DFT results

| Compound | Space group | Case | experiment | Theory | Remark | Result |
|---|---|---|---|---|---|---|
| Ba<sub>8</sub>As<sub>5</sub>Se | I-4, #82 | - | - | r²SCAN+rVV10 | - | elastic stiffness C16 -0.1 GPa |
| Th2O(PO4)2 | Cmce | S on O's site, site 8f at 0 0.05 0.62 | - | r²SCAN with HSE06 band edges | further charges may be stable | (2+/3+) defect level above the top of the valence band 0.68 eV; (2+/3+) defect level below the bottom of the conduction band 6.28 eV; (0/2+) defect level above the top of the valence band 1.95 eV; (0/2+) defect level below the bottom of the conduction band 5.01 eV; (2−/0) defect level above the top of the valence band 5.22 eV; (2−/0) defect level below the bottom of the conduction band 1.73 eV |
| SrPdP2O6 | R3 | - | - | PBEsol | doubtful: the cell is unstable against strain in DFT | second-order elastic constant C<sub>11</sub> 36.35 GPa; second-order elastic constant C<sub>12</sub> 36.82 GPa; second-order elastic constant C<sub>13</sub> 1.89 GPa; second-order elastic constant C<sub>33</sub> 14.53 GPa; second-order elastic constant C<sub>44</sub> -9.97 GPa |
| InGa2N3 | P61 | - | - | r²SCAN | - | net spin moment 0.0 μB per atom |
| Ir<sub>8</sub>Ta | I4/mmm, #139 | - | - | PBEsol | - | line resistivity at 8 nm linewidth and 300 K (square cross-section, spin-orbit effects included) 26.6 uOhm cm |
| Rb<sub>8</sub>As<sub>2</sub>Se | Immm, #71 | - | - | r²SCAN+rVV10 | - | energy above the convex hull 10 meV per atom; E<sub>coh</sub> 2.05 eV/atom; density 3.60 g/cm^3 |
| AcRhRuO6 | P312 | - | - | r²SCAN | - | Curie temperature (Tc) 126 K; T<sub>ord</sub> (mean field) 212 K |
| Sn<sub>3</sub>InPt<sub>4</sub>Ca<sub>2</sub> | P-4m2, #115 | - | - | r²SCAN | - | density 9.94 g/cm^3 |
| Ba<sub>2</sub>AlNbO<sub>6</sub> (barium aluminum niobate) | P4/mmm, #123 | - | - | PBEsol | doubtful | electron band mass 0.41 mₑ |
| VRh3Pt2 | Cmmm | - | - | r²SCAN | - | L* (CIELAB colour) 89; CIELAB a* 1; color parameter b* 1; CIE 1976 a,b chroma 2 |
| CdMg<sub>3</sub>O<sub>4</sub> | Pmmm, #47 | evaluated at temperature T = 600 K | - | r²SCAN | - | lattice thermal conductivity 4.1 W m-1 K-1; κ<sub>lat</sub> without phonon-isotope scattering 4.1 W m-1 K-1; κ<sub>ph</sub> with boundary scattering for 100 nm grains 3.2 W m-1 K-1; phonon thermal diffusivity D<sub>ph</sub> 1.1 mm²/s; constant-volume heat capacity 3.75 MJ/(m³ K); heat-capacity-weighted mean anharmonic linewidth relative to frequency (%) 7.3 |
| VTiInI<sub>6</sub> | C2, #5 | - | - | r²SCAN+U+rVV10 shifted to the HSE06 gap | - | calculated excess of the optical onset over the energy gap 0.25 eV; optical absorption edge at 10 μm⁻¹ (direct transitions only) 1.87 eV; α at 589 nm (direct transitions only) 8.6 per μm; theoretical maximum power conversion efficiency of a 0.5 μm thick solar cell from direct absorption 24.7 % |
| Ga<sub>3</sub>Bi<sub>5</sub>Cl<sub>12</sub> | R-3c, #167 | - | - | r²SCAN+rVV10 | - | electron band mass 4.80 mₑ |
| MgIn<sub>2</sub>Se<sub>4</sub> (magnesium indium selenide) | R-3m, #166 | conduction electrons | - | r²SCAN + SOC | The undoped crystal's own electrons and holes change the coefficient by 10 μV/K or more up to 10¹⁸ per cm³ at 900 K, and the second set's often at heavier doping and lower temperature too. Those values hang on the gap, and on giving electrons and holes the same relaxation time. r2SCAN usually makes a gap too narrow. HSE06 gives these bands a gap of 1.17 eV | thermoelectric power (TEP) at 600 K with doping of 1e+18 per cubic centimetre -337 μV/K; thermoelectric power (TEP) at 600 K with doping of 1e+19 per cubic centimetre -157 μV/K; thermoelectric power (TEP) at 600 K with doping of 1e+20 per cubic centimetre -49 μV/K |
| SrH<sub>2</sub>PbO<sub>2</sub>Br<sub>2</sub> | Cm, #8 | - | - | LAK | - | calculated bandgap energy 3.9 eV |
| Sn<sub>2</sub>K<sub>2</sub>O<sub>3</sub> | I2<sub>1</sub>3, #199 | evaluated at temperature T = 300 K | - | r²SCAN | - | 50% quantile of the κ<sub>L</sub>-weighted phonon frequency distribution for a 100 nm grain size 36 cm^-1; 90% quantile of the κ<sub>L</sub>-weighted phonon frequency distribution for a 100 nm grain size 131 cm^-1 |
| GaVSi<sub>2</sub> | C2, #5 | - | - | r²SCAN | - | ΔE<sub>f</sub> -0.2 eV/atom |
| C18H24CuN12O10V2 | P-1 | - | - | r²SCAN + SOC | - | m<sub>L</sub>(Cu) with the spin axis along [0.29 1 0.59] 0.022 μB; m<sub>L</sub>(Cu) with the spin axis along [1 −0.33 −0.20] 0.023 μB |
| ZnTi<sub>4</sub>C<sub>2</sub>Sb | P-6m2, #187 | keeping the Ti<sub>4</sub>AuC<sub>2</sub>Sb lattice | - | PBEsol | - | room-temperature resistivity 33 uOhm cm |
| Fe<sub>2</sub>As (diiron arsenide) | P4/nmm, #129 | - | - | r²SCAN | - | G<sub>iso</sub> 31.9 GPa; isotropic Young's modulus 87.6 GPa; isotropic Poisson's ratio 0.372; second-order elastic constant C<sub>11</sub> 132 GPa; second-order elastic constant C<sub>12</sub> 85.6 GPa; second-order elastic constant C<sub>13</sub> 108 GPa |
| V<sub>4</sub>Ga<sub>2</sub>O<sub>9</sub> | C2/c, #15 | - | - | r²SCAN+U | without LO-TO splitting | ω<sub>max</sub>(Γ) 688 cm^-1 |
| In<sub>2</sub>Ni<sub>4</sub>Sr<sub>3</sub> | C2/m, #12 | - | - | r²SCAN | - | hyperbolic spectral bandwidth Δ(ħω) 0.00 eV; absorptive part ε<sub>2</sub> of the interband dielectric function averaged from 800 to 2500 nm 26 |
| Mn<sub>3</sub>ZnF<sub>8</sub> | C222, #21 | evaluated at temperature T = 300 K | - | r²SCAN+U | - | κ<sub>ph</sub> ∥ a 3.0 W m-1 K-1; lattice thermal conductivity along [010] 3.3 W m-1 K-1; c-axis phonon thermal conductivity k<sub>ph</sub> 2.8 W m-1 K-1 |
| NbV2S6 | C2/m | - | - | r²SCAN+rVV10 | - | average QTAIM charge of Nb 1.95 e; average QTAIM charge of V 1.56 e; average QTAIM charge of S -0.84 e |
| BiCu16In8Al7Se16S16 | P1 | - | - | r²SCAN, at 300 K | - | electron DOS mass 0.20 mₑ; hole density-of-states effective mass 3.85 mₑ |
| CuGeAsS | R3m, #160 | - | - | r²SCAN | - | G 40 GPa; Young's modulus 101 GPa |
| orthorhombic distrontium silicide | - | Ni substituting for Sr, Wyckoff 4c, x = 0.15, y = 0.25, z = 0.58 | - | r²SCAN with HSE06 band edges | further charges may be stable | emission FWHM at 300 K for hole capture in charge state +1 0.21 eV |
| AlNb<sub>2</sub>Hf | P4/mmm, #123 | - | - | r²SCAN | - | ΔE<sub>f</sub> -0.2 eV/atom |
| SrGa<sub>2</sub>P<sub>4</sub>O<sub>14</sub> | P-1, #2 | - | - | r²SCAN | - | ΔE<sub>f</sub> -2.5 eV/atom |
| Ba<sub>3</sub>Se<sub>2</sub>Po | P-3m1, #164 | - | - | HSE06 | - | calculated direct gap E<sub>g</sub>,dir 2.502 eV |
| Co6CuAu | P2/m | - | - | PBEsol+DMFT | - | largest local d moment surviving at long times in the paramagnet 1.161 μB; instantaneous d-shell moment (maximum over sites) 1.723 μB; quasiparticle mass enhancement 3.100 |
| MgBaGe | P4/nmm, #129 | - | density 4.54 g/cm³ (anti-PbFCl type, directly measured density) | rev-vdW-DF2 | - | density 4.58 g/cm^3; energy above the convex hull of competing phases -98 meV per atom; N(E<sub>F</sub>) 0.10 per eV per atom |